compound; symmetry; theory; density of states within about 0.4 eV of the Fermi energy [states/eV per atom]; formation energy referenced to the R-3m phases of Sr4Te3 and Sr4Se3 [meV atom⁻¹]
Sr8Te5Se; C2/m; r2SCAN; 0.236; 8.205